Simulation summary

Q: What does GGA-PBEsol give for a W atom occupying a Mn lattice site in L10 PtMn (on 1 of 16 sublattice sites) (remark: not the ground state)?
A: The DOS within ~0.4 eV of EF is 0.783 states/eV per atom, the degree of spin polarisation around EF is 10.37 %, the cell spin magnetic moment is 59.08 μB and the maximum spin magnetic moment on a single atom is 3.706 μB.

Task: estimate the r²SCAN+rVV10 result for Ta4MoS10 [Cm].
Answer: exfoliation energy 22.92 meV/Å²

Q: What does r2SCAN meta-GGA give for TmPdZn [Pnma]?
A: The Tm 5d orbital occupancy per atom is 2.2, the barycentre of the filled part of the Tm 5d band referenced to the Fermi energy is -2.53 eV, the Pd 4d orbital occupancy per atom is 9.4, the barycentre of the filled part of the Pd 4d band referenced to the Fermi energy is -3.67 eV, the Zn 3d orbital occupancy per atom is 10 and the barycentre of the filled part of the Zn 3d band referenced to the Fermi energy is -7.36 eV.

Q: What does r²SCAN+rVV10 give for La5NiTe2 [Pbam]?
A: The electronic DOS at the Fermi energy is 0.96 per eV per atom.

Task: estimate the HSE06 hybrid DFT result for a La atom occupying an Al lattice site next to an interstitial H atom in alpha-Al2O3 [R-3c] (remark: the host may rearrange around La_Al–H_i(+3)).
Answer: trap level Et − Ev (+3/+2) 0.10 eV and trap depth Ec − Et (+3/+2) 8.01 eV

Task: estimate the r2SCAN meta-GGA result for Ag2InGa2 [C2/m].
Answer: unscreened Drude plasma frequency ħω_p 7.19 eV, minimum unscreened ħω_p over polarizations 5.94 eV, lowest plasmon energy 10.67 eV, Q_LSP (−ε′/ε″) at 633 nm 0.79, solar absorptance αs (opaque) 24 % and visible light transmittance of a 10 nm film 16 %

Q: What does r²SCAN+U give for CuMoO4 [P-1]?
A: The shortest Mo–O bond length is 1.70 Å and the shortest Cu–O bond length is 1.91 Å.

Q: What does r²SCAN+rVV10 give for TlErIn2Br6 [R3] (remark: 4f levels left out)?
A: The formation energy relative to the convex hull is 39 meV atom⁻¹, the mass per unit volume is 5.18 g/cm3 and the SOC-corrected formation energy is -1.280 eV per atom.

Task: estimate the r2SCAN meta-GGA result for Ca3Au2Al4 [C2/m].
Answer: unscreened Drude plasma frequency ħω_p 3.77 eV, minimum unscreened ħω_p over polarizations 2.94 eV, lowest plasmon energy 11.99 eV, Q_LSP (−ε′/ε″) at 633 nm 0.42, solar absorptance αs (opaque) 38 % and visible light transmittance of a 10 nm film 28 %

Q: What does r²SCAN+U give for BaFeF4 [Cmc21]?
A: The average phonon frequency of the Ba atoms is 97 cm^-1, the average phonon frequency of the Fe atoms is 218 cm^-1 and the average phonon frequency of the F atoms is 244 cm^-1.

Task: estimate the r²SCAN+D3(BJ) result for ordered SnS1.5Se0.5 [P-1] (+0.8% biaxial strain parallel to (100)).
Answer: minimum optical phonon frequency ω_min at the Γ point (imaginary modes negative) 69.07 cm^-1

Task: estimate the HSE06 hybrid DFT result for Si in place of Ge at the interface of NiGe(212) on Ge(001) (1.55×10¹⁴ per cm²) (remark: an idealized interface; the same calculation in r2SCAN failed its lab check).
Answer: n-type Schottky barrier height 0.63 eV and hole Schottky barrier height 0.11 eV